Within DFT (r2SCAN), MgLaGeSi in No. 141 is found to have a ΔE_hull of 0.0 meV per atom, a cohesive energy per atom of 4.24 eV atom⁻¹, a DOS at EF of 0.21 per eV per atom, a bare Sommerfeld coefficient of 1.96 mJ/(mol K²) and a mass per unit volume of 4.96 g/cm³.
Within PBEsol+DMFT, V2TaC2 in No. 166 ((11-20) biaxial strain, ε = -0.8%) is found to have a Sommerfeld coefficient of 7.295 mJ/(mol K²).
Within r2SCAN+rVV10, amorphous 67.5TiO2–23.2Nb2O5–9.3Ta2O5 (mol%) (remark: a learned potential made the glass) is found to have a phonon entropy at room temperature of 2.21 k_B per atom and a ZPE of 73.3 meV per atom.
NbCrMnTe4 in No. 8 was studied in DFT (r2SCAN), where its ΔE_hull equals 92 meV per atom, its cohesive energy per atom equals 3.63 eV atom⁻¹, its DOS at EF equals 0.24 per eV per atom, its bare Sommerfeld coefficient equals 4.06 mJ/(mol K²), its mass per unit volume equals 6.62 g/cm³ and its formation energy with SOC equals -0.443 eV atom⁻¹.
Within PBEsol+DMFT, Zn2RuSc2 in No. 139 is found to have a Sommerfeld coefficient of 3.630 mJ/(mol K²).
Y(HCO2)3 in R3m was studied in DFT (r2SCAN), where its S_vib at 100 K equals 47 J/(mol K), its S_vib at 200 K equals 127 J/(mol K), its S_vib at 298 K equals 190 J/(mol K), its S_vib at 600 K equals 332 J/(mol K) and its S_vib at 1000 K equals 462 J/(mol K).
Within PET-OMAD-S (machine-learned potential), In2GaAs2Sb in No. 119 is found to have a minimum optical phonon frequency ω_min at the Γ point (imaginary modes negative) of 39.92 cm^-1, a mean coefficient of linear thermal expansion at room temperature of 5.743 ppm/°C, a mode-averaged Grüneisen parameter at room temperature of 0.607, an isobaric heat capacity at room temperature of 143.52 J/(mol K) and an entropy S at T = 298.15 K of 237.78 J/(mol K).
Within DFT (r2SCAN), BaRuAs2O8 in No. 147 is found to have a Cv(50 K) of 50 J/(mol K), a Cv(100 K) of 106 J/(mol K), a Cv(200 K) of 179 J/(mol K), a Cv(298 K) of 221 J/(mol K), a Cv(600 K) of 272 J/(mol K) and a Cv(1000 K) of 289 J/(mol K).
Within DFT (r2SCAN), Al8SbAs7 in No. 216 is found to have a 300 K volume of 23.82 Å^3/atom, a mass density at room temperature of 3.76 g/cm³, a static bulk modulus of 72 GPa, an inverse compressibility at 0 K of 71 GPa, an inverse compressibility at room temperature of 71 GPa and a Cp(300 K) of 355 J/(mol K).
Bi4SeS2 in No. 166 was studied in r2SCAN+rVV10, where its ΔE_hull equals 42 meV per atom, its cohesive energy per atom equals 3.00 eV atom⁻¹, its DOS at EF equals 0.11 per eV per atom, its bare Sommerfeld coefficient equals 1.82 mJ/(mol K²), its mass per unit volume equals 7.97 g/cm³ and its formation energy with SOC equals -0.225 eV atom⁻¹.
Within DFT (r2SCAN), Al4Y3 in No. 63 is found to have a ΔE_hull of 58 meV per atom, a cohesive energy per atom of 4.28 eV atom⁻¹, a DOS at EF of 0.71 per eV per atom, a bare Sommerfeld coefficient of 11.69 mJ/(mol K²) and a mass per unit volume of 3.78 g/cm³.
Be2CaN2 in No. 140 was studied in DFT (r2SCAN), where its Cv(50 K) equals 6.5 J/(mol K), its Cv(100 K) equals 26.0 J/(mol K), its Cv(200 K) equals 55.0 J/(mol K), its Cv(298 K) equals 75.5 J/(mol K), its Cv(600 K) equals 106.0 J/(mol K) and its Cv(1000 K) equals 117.0 J/(mol K).
Within DFT (r2SCAN), Ba2Au5Ga3 in Ibam is found to have a ΔE_hull of 12 meV per atom, a cohesive energy per atom of 3.59 eV atom⁻¹, a DOS at EF of 0.50 per eV per atom, a bare Sommerfeld coefficient of 11.8 mJ/(mol K²), a mass per unit volume of 10.49 g/cm³ and a formation energy with SOC of -0.626 eV atom⁻¹.
Within PBEsol+DMFT, CuYGdO4 in No. 63 is found to have a Sommerfeld coefficient of 3.738 mJ/(mol K²).
GaPt4Sr2As3 in No. 115 was studied in DFT (r2SCAN), where its ΔE_hull equals 102 meV per atom, its cohesive energy per atom equals 4.63 eV atom⁻¹, its DOS at EF equals 0.54 per eV per atom, its bare Sommerfeld coefficient equals 12.8 mJ/(mol K²), its mass per unit volume equals 10.46 g/cm³ and its formation energy with SOC equals -0.836 eV atom⁻¹.
Within r2SCAN+rVV10, CrGeOS in Amm2 is found to have a ΔE_hull of 458 meV per atom, a cohesive energy per atom of 4.31 eV atom⁻¹, a DOS at EF of 0.21 per eV per atom, a bare Sommerfeld coefficient of 1.96 mJ/(mol K²) and a mass per unit volume of 4.45 g/cm³.
NaCl-type yttrium antimonide (YSb) was studied in DFT (r2SCAN), where its mean coefficient of linear thermal expansion at room temperature equals 10.47 ppm/°C, its mode-averaged Grüneisen parameter at room temperature equals 1.503, its isobaric heat capacity at room temperature equals 49.14 J/(mol K) and its entropy S at T = 298.15 K equals 78.18 J/(mol K).
SnPdCu2 in No. 123 was studied in PET-OMAD-S (machine-learned potential), where its mean coefficient of linear thermal expansion at room temperature equals 20.26 ppm/°C, its mode-averaged Grüneisen parameter at room temperature equals 2.873, its isobaric heat capacity at room temperature equals 101.64 J/(mol K) and its entropy S at T = 298.15 K equals 161.04 J/(mol K).
Within PBEsol+DMFT, AlFe2 in No. 139 is found to have a Sommerfeld coefficient of 73.59 mJ/(mol K²).
CoCrTa in No. 74 was studied in DFT (r2SCAN), where its ΔE_hull equals 116 meV per atom, its cohesive energy per atom equals 5.41 eV atom⁻¹, its DOS at EF equals 0.91 per eV per atom, its bare Sommerfeld coefficient equals 6.45 mJ/(mol K²), its mass per unit volume equals 12.19 g/cm³ and its formation energy with SOC equals -0.027 eV atom⁻¹.
Within PBEsol+DMFT, Ta2NiS4 in P-3m1 is found to have a Sommerfeld coefficient of 21.826 mJ/(mol K²).
Within PBEsol+DMFT, MgTiPt2 in P4/mmm is found to have a Sommerfeld coefficient of 9.832 mJ/(mol K²).
Within DFT (r2SCAN), TiGd4O4Te4 in No. 12 is found to have a ΔE_hull of 0.0 meV per atom, a cohesive energy per atom of 5.82 eV atom⁻¹, a DOS at EF of 0.07 per eV per atom, a bare Sommerfeld coefficient of 2.3 mJ/(mol K²), a mass per unit volume of 7.26 g/cm³ and a formation energy with SOC of -2.650 eV atom⁻¹.
Within PBEsol+DMFT, B20 manganese monosilicide (MnSi) (under 10 GPa) is found to have a Sommerfeld coefficient of 9.128 mJ/(mol K²). In the lab, MnSi (B20, P213) at ambient pressure shows a Sommerfeld coefficient of 36.8 mJ/(mol K²) (polycrystal, magnetically ordered state, zero field, relaxation calorimetry).